crystal	symmetry	case	theory	inertial (conductivity) effective mass at room temperature with 10²⁰ electrons/cm³ [m₀]	maximum n-type power factor at room temperature (τ = 10 fs) [μW/(cm K²)]	(S²σ)_max for electron doping along the highest-PF axis (CRTA, τ = 10 fs, T = 300 K) [μW/(cm K²)]	p-type conductivity mass at room temperature and a doping level of 10²⁰ cm⁻³ [m₀]	maximum p-type power factor at room temperature (τ = 10 fs) [μW/(cm K²)]	p-type PF_max (best axis, 300 K, τ = 10 fs) [μW/(cm K²)]
Rb13Ag2P5	#194	temperature: 300, doping: 20	r2SCAN with spin-orbit coupling	0.41	1.9	2.2	3.35	6.7	9.5